Simulation summary

| Formula | Symmetry | Method | Average interband ε₂ between 800 and 2500 nm |
|---|---|---|---|
| Sr2SnGe | P21/m, No. 11 | r2SCAN meta-GGA | 6.2 |
| CaSb3 | C2/m | r2SCAN+rVV10 | 14 |
| Nb5Ir4Ga | P4/mmm | r2SCAN meta-GGA | 28 |
| HfZr2Ni2AuZn3 | Amm2, No. 38 | r2SCAN meta-GGA | 30 |
| BaCaPt2 | P-6m2, No. 187 | r2SCAN meta-GGA | 22 |
| YCuAl2 | R-3m | r2SCAN meta-GGA | 34 |
| Ir2In2Ga | Ibam, No. 72 | r2SCAN meta-GGA | 28 |
| Ti4C3 | C2/m, No. 12 | r2SCAN meta-GGA | 26 |
| CaInBi | Pnma | r2SCAN+rVV10 | 21 |
| Y2Ru5SiB2 | P4/mbm, No. 127 | r2SCAN meta-GGA | 32 |
| HfPd6Zn | P4/mmm, No. 123 | r2SCAN meta-GGA | 27 |
| CaCu4Sn2 | I4/mcm, No. 140 | r2SCAN meta-GGA | 20 |
| ScGeTe | P4/nmm, No. 129 | r2SCAN meta-GGA | 18 |
| Ta5FeRu4 | P4/mmm, No. 123 | r2SCAN meta-GGA | 44 |
| Hf3Si2 | P4/mbm | r2SCAN meta-GGA | 29 |
| ScZrRuAg | P4mm, No. 99 | r2SCAN meta-GGA | 23 |